Computed values

Task: estimate the DFT-PBEsol result for lithium chromium oxide in C2/m, monoclinic (+0.75% (001) biaxial strain).
Answer: calculated E_gap 1.25 eV

Q: What does DFT-r2SCAN give for Sn2NbTi5 in P-4m2, tetragonal?
A: The absorption cross section per unit volume of a small sphere in water from 400 to 700 nm is 15 μm²/μm³ and the absorption cross section per unit volume of a small sphere in water from 700 to 1350 nm is 4.7 μm²/μm³.

Q: What does r2SCAN with HSE06 band edges give for magnesium substituting for lanthanum (Mg_La) in NbLaCa2O6 in R3, rhombohedral (defect formation energy minimized over growth conditions) (remark: further charges may be stable)?
A: The formation energy at the VBM for charge state 0 is 1.68 eV and the formation energy at the VBM for charge state -1 is 2.89 eV.

Q: What does r2SCAN+rVV10 give for Y6AuTe2 in Pnma?
A: The tellurium 5p occupation number per atom is 4.5 and the occupied Te 5p band centre relative to EF is -4.27 eV.

Q: What does DFT-r2SCAN give for ScBiAg2S4 in P2/m, monoclinic?
A: The stiffness matrix element C44 is 30.7 GPa, the stiffness matrix element C55 is 16.8 GPa, the stiffness matrix element C66 is 9.9 GPa, the stiffness matrix element C15 is 7.6 GPa, the stiffness matrix element C25 is 4.2 GPa and the stiffness matrix element C35 is -11.9 GPa.

Task: estimate the r2SCAN+rVV10 result for Se39Te39Ge22 glass (remark: a learned potential made the glass; this method failed its lab check; its conductivities tend to be low).
Answer: harmonic (Allen-Feldman) thermal conductivity at 100 K 0.115 W m⁻¹ K⁻¹, harmonic (Allen-Feldman) thermal conductivity at 150 K 0.120 W m⁻¹ K⁻¹, harmonic (Allen-Feldman) thermal conductivity at 200 K 0.122 W m⁻¹ K⁻¹, harmonic (Allen-Feldman) thermal conductivity at 250 K 0.123 W m⁻¹ K⁻¹, harmonic (Allen-Feldman) thermal conductivity at 400 K 0.125 W m⁻¹ K⁻¹ and harmonic (Allen-Feldman) thermal conductivity at 500 K 0.125 W m⁻¹ K⁻¹

Q: What does DFT-r2SCAN give for Al4Mn5Ti in P4/mmm, tetragonal?
A: The enthalpy of formation is -0.27 eV atom⁻¹.

Task: estimate the DFT-HSE06 result for TmO2H2Cl(10-1) surface in P2_1/m, monoclinic (terminated by Cl (out of OCl), with Tm, O (out of OCl) and H beneath, from the bulk band edges) (remark: 4f levels left out).
Answer: surface IP 9.50 eV